Computed values

| compound | space group | theory | remark | phonon thermal conductivity perpendicular to the c-axis at 300 K [W/(m K)] | κL,c(300 K) [W/(m K)] |
|---|---|---|---|---|---|
| In2Al2PSb3 | P3m1 | GGA-PBEsol | doubtful: two programs disagree under PBEsol | 6.531 | 3.198 |